First-principles data

Formula	Symmetry	Functional	Result
C14H12N2O	No. 2	HSE06	theoretical direct band gap 3.50 eV; theoretical electronic band gap E_g with SOC included 3.46 eV
Sr-Zn-Sn compound SrZn2Sn2	No. 129	r2SCAN	average Bader volume per Sr atom 20.7 Å3; average Bader volume per Zn atom 19.6 Å3; average Bader volume per Sn atom 31.0 Å3